When KNa2TaO4 (space group I-42m) is calculated with DFT (r2SCAN), the cohesive energy with spin-orbit coupling is 5.20 eV/atom. When C10H18Cl4N4O2W (space group C2/c) is calculated with r²SCAN+rVV10, the cohesive energy with spin-orbit coupling is 4.34 eV/atom.